{"formula": "AuBa2La", "sg": "P4mm", "xc": "DFT-r2SCAN", "N(E) within ~0.2 eV of EF [states/eV per atom]": 1.299, "average Fermi velocity [10⁵ m/s]": 2.734}
{"formula": "Al4As4InSb", "sg": "R3m", "xc": "HSEsol", "theoretical Eg [eV]": 1.23}
{"formula": "Bi2PtSe", "sg": "R-3m", "xc": "r2SCAN+rVV10", "shear modulus of elasticity [GPa]": 22.6, "Young modulus [GPa]": 62.3, "ν": 0.38, "ρ_calc [g/cm³]": 11.5, "bulk modulus (K) [GPa]": 83.1, "Ranganathan–Ostoja-Starzewski anisotropy index": 3.3}
{"formula": "La2MgRu", "sg": "Cmcm", "xc": "r2SCAN+rVV10", "interband ε2 averaged over 800–2500 nm": 33}
{"formula": "Ba3O9OsY2", "sg": "P-3m1", "xc": "DFT-r2SCAN", "electric field gradient Vzz at Y [×10²¹ V/m²]": -0.47, "electric field gradient asymmetry η at the yttrium nucleus": 0.00}
{"formula": "Ac2NaSe6U", "sg": "R3", "xc": "r2SCAN+rVV10", "U-projected spin moment magnitude from a calculation with spin-orbit coupling [Bohr magnetons]": 1.19}
{"formula": "AsPt8Zn2", "sg": "P4/mmm", "xc": "DFT-r2SCAN", "electric field gradient Vzz at Zn [×10²¹ V/m²]": -0.04, "electric field gradient Vzz at As [×10²¹ V/m²]": 2.22, "electric field gradient asymmetry η at the arsenic nucleus": 0.00, "magnitude of CQ(As) [MHz]": 16.7, "frequency of the uppermost As NQR line [MHz]": 8.34}
{"formula": "CdO10P2V2", "sg": "Fdd2", "xc": "r2SCAN+U", "electron effective mass along the a axis [mₑ]": 1.3, "me*[001] [mₑ]": 3.3}
{"formula": "WRh6Zn5", "sg": "Cmmm", "xc": "DFT-r2SCAN", "D(EF) [per eV per atom]": 0.36}
{"formula": "C2SbTeZr4", "sg": "P-6m2", "xc": "DFT-r2SCAN", "plasma energy ħω_p [eV]": 3.67, "root-mean-square Fermi velocity [×10⁵ m/s]": 4.86, "interconnect figure of merit ρλ [×10⁻¹⁶ Ω m²]": 19.4, "plasma frequency along the direction where it is lowest [eV]": 2.66, "maximum plasma frequency [eV]": 4.08, "electrical resistivity times electron mean free path (ρ·λ) for transport along the best axis [×10⁻¹⁶ Ω m²]": 15.3}
{"formula": "GaRuU", "sg": "P-62m", "xc": "DFT-r2SCAN", "remark": "doubtful", "mean atomic volume [Å³/atom]": 18.3}
{"formula": "Fm-3m MgSe(100) on P-4m2 AlGaAs2(100) [zincblende (110)]", "xc": "r2SCAN+rVV10", "separation work [J m⁻²]": 0.73, "minimum interfacial distance [angstrom]": 2.60, "interface dipole (ID) [eV]": -1.51}
{"formula": "C24H28B2CaN16O2", "sg": "P-1", "xc": "r2SCAN+SOC", "r2SCAN gap with SOC [eV]": 4.62}
{"formula": "BaBr6U", "sg": "Cc", "xc": "DFT-HSE06", "theoretical minimum direct band gap [eV]": 3.04}
{"formula": "PbSn5Te6", "sg": "C2/m", "xc": "DFT-r2SCAN", "lowest ω_opt(Γ) (< 0 if imaginary) [cm^-1]": -44.69}
{"formula": "CoGaPtTi", "sg": "F-43m", "xc": "r2SCAN+SOC", "m_orb(Ti) for M ∥ a [Bohr magnetons]": 0.011, "m_orb(Co) for M ∥ a [Bohr magnetons]": 0.029, "m_orb(Pt) for M ∥ a [Bohr magnetons]": 0.016}
{"formula": "Br9Cs3Fe2", "sg": "P63/mmc", "case": "at 300 kelvin", "xc": "r2SCAN+U+rVV10", "frequency at 50% cumulative lattice thermal conductivity [cm^-1]": 21, "frequency at 90% cumulative lattice thermal conductivity [cm^-1]": 52}
{"formula": "CrFeN4ScY", "sg": "Cmc21", "xc": "DFT-r2SCAN", "ρ_calc [g/cm³]": 5.51, "formation energy ΔEcp relative to the most competing phases [meV atom⁻¹]": 120, "E_coh per atom [eV per atom]": 5.61}
{"formula": "TiTe3", "sg": "P4/mmm", "case": "-2% biaxial strain in the (110) plane", "xc": "DFT-PBEsol", "magnetization M [μ_B/atom]": 0.51}
{"formula": "CsNaMg2P2", "sg": "P4mm", "xc": "LDA+SOC", "theoretical Eg [eV]": 1.10}
{"formula": "AlCoCuSc", "sg": "F-43m", "xc": "DFT-r2SCAN", "small-sphere absorption in water over the 400–700 nm range [μm²/μm³]": 20, "small-sphere absorption in water over the 700–1350 nm range [μm²/μm³]": 6.7}
{"formula": "GdLuO4", "sg": "Cm", "xc": "TM", "magnetization M [μ_B/atom]": 1.17}
{"formula": "GaI4K2Rb", "sg": "P2/m", "xc": "r2SCAN+rVV10 shifted to the HSE06 gap", "absorption threshold for vertical transitions at α = 1 μm⁻¹ [eV]": 4.01, "theoretical E_onset − Eg [eV]": 0.10, "absorption threshold for vertical transitions at α = 10 μm⁻¹ [eV]": 4.37, "direct optical absorption coefficient α at λ = 589 nm [per μm]": 0.00, "η_max of an ideal 0.5 μm thick solar cell (direct transitions only) [%]": 0.0}
{"formula": "Y(SO4)(OH)", "sg": "P21/c", "xc": "r2SCAN shifted to the HSE06 gap", "absorption threshold for vertical transitions at α = 1 μm⁻¹ [eV]": 7.68, "theoretical E_onset − Eg [eV]": 0.12, "absorption threshold for vertical transitions at α = 10 μm⁻¹ [eV]": 7.92, "direct optical absorption coefficient α at λ = 589 nm [per μm]": 0.00, "η_max of an ideal 0.5 μm thick solar cell (direct transitions only) [%]": 0.0}